Computed values

At the r2SCAN meta-GGA level, Ni$_3$TeO$_6$ [R3] (remark: not the ground state) shows a unit cell volume (hexagonal axes, 30 atoms) of 310.3 Å³.